Simulation summary

compound & space group & theory & ΔE relative to the Pmn21 configuration [meV atom⁻¹] \\
\hline
S1 Se1 Sn1 & Pmc2_1 & rev-vdW-DF2 & 2.011 \\